Calculated properties

DFT (r2SCAN) gives HgGe2O5 in P-1 (remark: doubtful) a directionally averaged hole effective mass (harmonic mean) of 2.944 m_0.
DFT (r2SCAN) gives W3As4 in C2/m, #12 a cell volume per atom of 17.5 Å³/atom.
DFT (r2SCAN) predicts that the (010) surface of Ca2LuRuO6 in P2_1/c, #14 (outermost layer O, subsurface O and Ca) has an occupied surface-state level above the bulk VBM of 0.28 eV and an isotropic part of the surface stress tensor (positive for tension) of 0.3 N/m.
rev-vdW-DF2 gives PbTeS4 in P2/m, #10 an E_f of -0.07 eV per atom.
DFT (r2SCAN) predicts that Ca2ZnAl in P4/mmm, #123 has a bare Drude plasma energy of 5.41 eV, a lowest bare plasma energy over all polarisations of 4.75 eV, a lowest-energy plasmon of 11.74 eV, a −ε′/ε″ (633 nm) of 0.01, an opaque-surface solar absorptance α_sol of 34 % and a VLT (10 nm film) of 29 %.
DFT (r2SCAN) predicts that KCa2(HPO4)(H2PO4)3·2H2O in P1, #1 has a cell volume per atom of 10.6 Å³/atom.
r2SCAN+rVV10 gives ZrN(100) [Fm-3m]/ZrO2(100) [Pca2_1] (remark: this method failed a lab check: work of separation) an interfacial work of separation of 2.04 J/m^2.
DFT (r2SCAN) gives Cu2AgZn in Cmcm, #63 a product of resistivity and electron mean free path along the least favourable axis of 10.8 ×10⁻¹⁶ Ω m².